crystal & space group & method & total spin moment [μB/formula unit] \\
\hline
CdBe$_{3}$Se$_{4}$ & I$\bar{4}$2m & r2SCAN+rVV10 & 0.00 \\